Computed values

| Formula | Symmetry | Method | Result |
|---|---|---|---|
| MgSc2InN | #123 | N12 | average volume per atom 16.7 Å^3/atom |
| CaRh6Si3Sb | #187 | DFT (r2SCAN) | net magnetic moment μ 0.00 μB/atom |